DFT results

Ti2Co3Ge in P63/mmc | DFT-r2SCAN | hydrostatic bulk modulus: 168 GPa
RhGeTe in Pbca, Sb on Te's site | r2SCAN with HSE06 band edges | unpaired electrons (charge 0): 1 | unpaired electrons (charge -1): 0.00
perrierite-type Sr4Ti5Si4O22 in C2/m | DFT-r2SCAN | hole Frohlich coupling: 8.34 | mean longitudinal polar phonon: 77 meV
Ti3Co2In in P4/mmm | DFT-r2SCAN | absorption of a small sphere in water (400 to 700 nm): 9.8 μm²/μm³ | absorption of a small sphere in water (700 to 1350 nm): 5.9 μm²/μm³
PbTi3O7 in P21/m, uniaxially strained by -1.5% along [010] | DFT-r2SCAN | volume: 12.2 Å³/atom
RbKSb2S4 in C2 | r2SCAN+rVV10 | mean electron mass: 0.66 m_e
KGd2CuMo4O16 in C2/c | DFT-r2SCAN | mean Bader basin volume (K): 19.3 Å³ | mean Bader basin volume (Gd): 14.0 Å³ | mean Bader basin volume (Cu): 11.2 Å³ | mean Bader basin volume (Mo): 9.8 Å³ | mean Bader basin volume (O): 14.0 Å³
Y2Cu3Ga4Al in P-4m2 | DFT-r2SCAN | elastic constant (C11): 178 GPa | elastic constant (C12): 38.9 GPa | elastic constant (C13): 81.1 GPa | elastic constant (C33): 154 GPa | elastic constant (C44): 60.1 GPa | elastic constant (C66): 50.1 GPa